compound  symmetry  case  theory  remark  result
BiAg₂LaO₂Se₂  No. 99  CB electrons  r2SCAN + SOC  The undoped crystal's own electrons and holes change the coefficient by 10 μV/K or more up to 10¹⁸ per cm³ at 600 K and up to 10¹⁹ at 900 K, and the second set's often at heavier doping and lower temperature too. Those values hang on the gap, and on giving electrons and holes the same relaxation time. r2SCAN usually makes a gap too narrow. HSE06 gives these bands a gap of 0.92 eV  thermopower at 600 K for a doping level of 1e+18 cm⁻³ -379 uV/K; thermopower at 600 K for a doping level of 1e+19 cm⁻³ -218 uV/K; thermopower at 600 K for a doping level of 1e+20 cm⁻³ -77 uV/K
AgZrF5  Immm  holes  HSE06 + SOC  -  thermopower at 600 K for a doping level of 1e+18 cm⁻³ 805 uV/K; thermopower at 600 K for a doping level of 1e+19 cm⁻³ 606 uV/K; thermopower at 600 K for a doping level of 1e+20 cm⁻³ 408 uV/K; thermopower at 600 K for a doping level of 1e+21 cm⁻³ 208 uV/K
antifluorite Rb₂O  -  positive charge carriers (holes)  HSE06 + SOC  -  thermopower at 600 K for a doping level of 1e+18 cm⁻³ 896 uV/K; thermopower at 600 K for a doping level of 1e+19 cm⁻³ 698 uV/K; thermopower at 600 K for a doping level of 1e+20 cm⁻³ 499 uV/K; thermopower at 600 K for a doping level of 1e+21 cm⁻³ 302 uV/K
BiInTe2  R3m  electrons  r2SCAN + SOC  The undoped crystal's own electrons and holes change the coefficient by 10 μV/K or more up to 10²⁰ per cm³ at 300 K, up to 10²⁰ at 600 K and up to 10²⁰ at 900 K, and the second set's often at heavier doping and lower temperature too. Those values, of which some even have their sign reversed, hang on the overlap, and on giving electrons and holes the same relaxation time. r2SCAN can close a real gap. HSE06 gives these bands no gap  thermopower at 600 K for a doping level of 1e+18 cm⁻³ 16 uV/K; thermopower at 600 K for a doping level of 1e+20 cm⁻³ -62 uV/K; thermopower at 600 K for a doping level of 1e+21 cm⁻³ -75 uV/K
WO₃  No. 57  CB electrons  r2SCAN + SOC  -  thermopower at 600 K for a doping level of 1e+18 cm⁻³ -600 uV/K; thermopower at 600 K for a doping level of 1e+19 cm⁻³ -402 uV/K; thermopower at 600 K for a doping level of 1e+20 cm⁻³ -208 uV/K; thermopower at 600 K for a doping level of 1e+21 cm⁻³ -47 uV/K
ZnCd₇Te₈  No. 216  positive charge carriers (holes)  HSE06 + SOC  -  thermopower at 600 K for a doping level of 1e+18 cm⁻³ 562 uV/K; thermopower at 600 K for a doping level of 1e+19 cm⁻³ 365 uV/K; thermopower at 600 K for a doping level of 1e+20 cm⁻³ 180 uV/K; thermopower at 600 K for a doping level of 1e+21 cm⁻³ 54 uV/K
GeSeS  Pmm2  holes  r2SCAN + SOC  The undoped crystal's own electrons and holes change the coefficient by 10 μV/K or more up to 10¹⁸ per cm³ at 300 K, up to 10¹⁹ at 600 K and up to 10²⁰ at 900 K, and the second set's often at heavier doping and lower temperature too. Those values, of which some even have their sign reversed, hang on the gap, and on giving electrons and holes the same relaxation time. r2SCAN usually makes a gap too narrow. HSE06 gives these bands a gap of 0.92 eV  thermopower at 600 K for a doping level of 1e+18 cm⁻³ -53 uV/K; thermopower at 600 K for a doping level of 1e+19 cm⁻³ 304 uV/K; thermopower at 600 K for a doping level of 1e+20 cm⁻³ 256 uV/K; thermopower at 600 K for a doping level of 1e+21 cm⁻³ 78 uV/K
NbLiF₆  No. 148  positive charge carriers (holes)  r2SCAN + SOC  The holes are so heavy that they may hop rather than move in bands, which the calculation assumes  thermopower at 600 K for a doping level of 1e+18 cm⁻³ 922 uV/K; thermopower at 600 K for a doping level of 1e+19 cm⁻³ 724 uV/K; thermopower at 600 K for a doping level of 1e+20 cm⁻³ 525 uV/K; thermopower at 600 K for a doping level of 1e+21 cm⁻³ 326 uV/K